B3 Be2 Cu3 S8 in P-4, #81 by HSE06 -> conventional cell volume (Z = 1) 227.4 Å³